Calculated properties

## Ga2ZnSiAs4 (I-42m), conduction electrons
r2SCAN+SOC results
absolute Seebeck coefficient S(T = 300 K) at doping level N = 1e+18 cm⁻³: -344 μV/K
absolute Seebeck coefficient S(T = 300 K) at doping level N = 1e+19 cm⁻³: -163 μV/K
absolute Seebeck coefficient S(T = 300 K) at doping level N = 1e+20 cm⁻³: -59 μV/K
absolute Seebeck coefficient S(T = 300 K) at doping level N = 1e+21 cm⁻³: -43 μV/K

## ZnNaAs (P4/nmm), hole transport
r2SCAN+SOC results
remark: The undoped crystal's own electrons and holes change the coefficient by 10 μV/K or more up to 10¹⁸ per cm³ at 900 K, and the second set's often at heavier doping and lower temperature too. Those values hang on the gap, and on giving electrons and holes the same relaxation time. r2SCAN usually makes a gap too narrow
absolute Seebeck coefficient S(T = 300 K) at doping level N = 1e+18 cm⁻³: 470 μV/K
absolute Seebeck coefficient S(T = 300 K) at doping level N = 1e+19 cm⁻³: 291 μV/K
absolute Seebeck coefficient S(T = 300 K) at doping level N = 1e+20 cm⁻³: 160 μV/K
absolute Seebeck coefficient S(T = 300 K) at doping level N = 1e+21 cm⁻³: 58 μV/K

## PdMgF6 (P-31c), conduction electrons
r2SCAN+SOC results
absolute Seebeck coefficient S(T = 300 K) at doping level N = 1e+18 cm⁻³: -768 μV/K
absolute Seebeck coefficient S(T = 300 K) at doping level N = 1e+19 cm⁻³: -569 μV/K
absolute Seebeck coefficient S(T = 300 K) at doping level N = 1e+20 cm⁻³: -372 μV/K
absolute Seebeck coefficient S(T = 300 K) at doping level N = 1e+21 cm⁻³: -180 μV/K

## InMgHo (P-62m), conduction electrons
r2SCAN+SOC results
remark: The undoped crystal's own electrons and holes change the coefficient by 10 μV/K or more up to 10²¹ per cm³ at 300 K, up to 10²¹ at 600 K and up to 10²¹ at 900 K, and the second set's often at heavier doping and lower temperature too. Those values hang on the overlap, and on giving electrons and holes the same relaxation time. r2SCAN can close a real gap. In the DFT code and without spin-orbit coupling, HSE06 gives these bands no gap
absolute Seebeck coefficient S(T = 300 K) at doping level N = 1e+18 cm⁻³: -14 μV/K
absolute Seebeck coefficient S(T = 300 K) at doping level N = 1e+19 cm⁻³: -14 μV/K
absolute Seebeck coefficient S(T = 300 K) at doping level N = 1e+20 cm⁻³: -14 μV/K
absolute Seebeck coefficient S(T = 300 K) at doping level N = 1e+21 cm⁻³: -15 μV/K